First-principles data

trizinc diantimonide in C2/m, no. 12, electron transport / HSE06 + SOC / (S²σ/τ)_max at T = 600 K subject to abs(S) ≥ 100 μV/K: 6.6 ×10¹⁰ W/(m K² s)
(110) AgGa2Sr5 surface in I4/mcm, no. 140, terminated by Sr2Ag2 over 2 Sr / r2SCAN / electron work function: 2.52 eV
Ba3O5Sn in I4/mcm, no. 140 / HSE06 / computed E_g (direct): 2.90 eV / bandgap calculated with spin–orbit coupling (SOC): 2.88 eV / computed spin-orbit-corrected direct band-gap energy: 2.88 eV
IGZO in P2/m, no. 10, Mg_Zn–v_O center, alloy with ordered site occupancy / PBE0 / (2+/0) transition level above the valence band: 2.93 eV
Bi2O2ClBr in P4mm, sheet, 2 layers / r2SCAN+D3(BJ) / energy of cleavage: 0.37 J m-2
AuGdRaSe3 in Cmcm, no. 63 / r2SCAN+rVV10 / ⟨q_Bader⟩(Ra): 1.49 e / ⟨q_Bader⟩(Gd): 1.86 e / ⟨q_Bader⟩(Au): -0.22 e / ⟨q_Bader⟩(Se): -1.04 e
BC2Sc2 in I4/mmm, no. 139 / r2SCAN / unscreened Drude ħω_p: 3.85 eV / unscreened plasma energy (minimum over polarisation directions): 2.94 eV / first (lowest) plasmon energy: 4.64 eV / width of the transparency window above the plasmon: 0.00 eV / solar absorptance of an opaque sample: 59 % / T_lum (film thickness 10 nm): 42 %
Co2Mg9Y6 in Pnnm, no. 58 / r2SCAN / average Bader volume per Y atom: 21.4 Å³ / average Bader volume per Mg atom: 22.9 Å³ / average Bader volume per Co atom: 31.9 Å³
AlB2N3 in P63mc, Si substituting for Al, 25% Si / rSCAN / net spin magnetisation per cell: 1 μB / highest spin moment of any atom: 0.171 μB
BaFeO8Se2 in P-1, no. 2 / r2SCAN+U / rms displacement of Se along the a axis at 298 K: 0.080 Å / root-mean-square displacement of selenium atoms along b at 298 K: 0.083 Å / √⟨u_c²⟩ of Se at 298 K: 0.093 Å / rms displacement of O along the a axis at 298 K: 0.107 Å / root-mean-square displacement of oxygen atoms along b at 298 K: 0.110 Å / √⟨u_c²⟩ of O at 298 K: 0.122 Å
AlCa2Pd3Si4 in P-4m2, no. 115 / r2SCAN / unscreened Drude ħω_p: 5.11 eV / unscreened plasma energy (minimum over polarisation directions): 3.86 eV / first (lowest) plasmon energy: 15.69 eV / −ε′/ε″ (633 nm): 0.72 / solar absorptance of an opaque sample: 38 % / T_lum (film thickness 10 nm): 45 %
Ga3SiCN3 in Pm / r2SCAN / density: 5.39 g/cc / decomposition energy ΔE_d (compound minus competing phases): 192 meV per atom / cohesive energy per atom: 4.83 eV per atom
Ag2BaRbTe4 in I4mm, no. 107 / r2SCAN+rVV10 / imaginary part of the interband dielectric function at 0.5 eV: 11 / imaginary part of the interband dielectric function at 0.75 eV: 3.2 / imaginary part of the interband dielectric function at 1 eV: 1.5 / imaginary part of the interband dielectric function at 1.25 eV: 0.82 / imaginary part of the interband dielectric function at 1.5 eV: 0.93 / imaginary part of the interband dielectric function at 2 eV: 0.48
Ba8Pb2Sn3Sb3O24 in Pm-3m, wavelength: 555, thickness: 200 / r2SCAN, from the optical spectrum / Drude plasma frequency: 1.20 eV
InMgS4Y in Imma, no. 74 / r2SCAN / average on-site force constant of Y: 149 N/m / average on-site force constant of Mg: 69 N/m / average on-site force constant of In: 143 N/m / average on-site force constant of S: 114 N/m
AuS2Y in R-3m, no. 166 / r2SCAN+rVV10 / Y-site V_zz: 2.40 ×10²¹ V/m² / η_Q(Y): 0.00 / S-site V_zz: 7.26 ×10²¹ V/m² / η_Q(S): 0.00 / magnitude of the S quadrupole coupling constant: 12.2 MHz / max. NQR freq. (S): 6.09 MHz